Computed values

We ran r²SCAN+rVV10 shifted to the HSE06 gap on C₆H₁₈Cl₂N₂O₂Zn in P2₁ and found that its real part of the refractive index for E ∥ b at 589 nm is 1.57, its refractive index at 589 nm nearly normal to the bc plane is 1.57 and its refractive index at 589 nm at 8° to the c axis is 1.60. When TiPdAu in I4mm (-1% biaxial strain in the (110) plane) is calculated with DFT-HSE06, the calculated E_gap is 0.0 eV. When CsTi(C₂O₄)₂·5H₂O in P2₁/m is calculated with DFT-HSE06, the calculated E_gap is 3.0 eV. We ran DFT-r2SCAN on MgHfTi in Cmcm and found that its imaginary part of the dielectric constant due to interband transitions at 3 eV is 15 and its imaginary part of the dielectric constant due to interband transitions at 5 eV is 7.6. We ran DFT (LDA) on MgAgCu2 in P4/mmm and found that its D(E) averaged from about 0.2 eV below to about 0.2 eV above EF is 0.286 states/eV per atom and its Fermi velocity averaged over the Fermi surface is 10.94 10⁵ m/s. When Ag3I2F in Cmcm is calculated with r²SCAN+rVV10, the electron effective mass along b is 0.25 mₑ, the electron effective mass along [001] is 0.32 mₑ and the effective electron mass in the a direction is 0.49 mₑ. We ran DFT-r2SCAN on Ta5Nb4Pd2 in C2/m and found that its bare plasma frequency ωpl is 3.84 eV, its root-mean-square Fermi velocity is 3.70 ×10⁵ m/s, its ρ0λ product is 13.5 ×10⁻¹⁶ Ω m², its lowest free-carrier plasma energy is 3.18 eV, its highest plasma frequency ωp in any direction is 4.38 eV and its resistivity–mean free path product along the best axis is 10.8 ×10⁻¹⁶ Ω m². When Cs₂NaPuF₆ in Fm3̄m is calculated with r²SCAN+U, the number of electrons in occupied 2p states per F atom is 5.6 and the centroid of the occupied F 2p PDOS (E_VBM = 0) is -4.95 eV. We ran r²SCAN+rVV10 on Ba₂GeSb₂ in C2/m and found that its imaginary part of the dielectric constant due to interband transitions at 3 eV is 13 and its imaginary part of the dielectric constant due to interband transitions at 5 eV is 7.6. We ran r²SCAN, against HSE06's band edges on a Feᵢ center in scandium(III) selenide in Fddd and found that its deepest defect energy level (above the VBM or below the CBM, whichever is closer) is 0.45 eV. When CuMnSbS4 in Imma is calculated with DFT-r2SCAN, the net magnetization is 0.6 μ_B/atom. We ran r²SCAN+rVV10 shifted to the HSE06 gap on FeIn₂Te₄ in I4̄ and found that its refractive index n (λ → ∞) is 2.82, its high-frequency dielectric constant is 7.93, its n(589 nm) is 3.20, its long-wavelength refractive-index anisotropy is 0.068, its birefringence (λ = 589 nm) is 0.209 and its direct absorption edge (α = 1 μm⁻¹) is 1.97 eV.